DFT results

CaAl2Se4 in Cccm by r2SCAN+rVV10 (remark: without LO-TO splitting) -> highest-frequency Γ mode without LO–TO splitting 439 cm⁻¹
AlScGe2O7 in No. 5 by r2SCAN (remark: without LO-TO splitting) -> highest-frequency Γ mode without LO–TO splitting 949 cm⁻¹
ZrRuSi2 in No. 166, at the lattice parameters of ZrCoSi2 by PET-OMat-S (machine-learned potential) (remark: without LO-TO splitting) -> highest-frequency Γ mode without LO–TO splitting 434 cm⁻¹
La2Ru3CoZn4 in No. 115 by PBEsol (remark: without LO-TO splitting) -> highest-frequency Γ mode without LO–TO splitting 279 cm⁻¹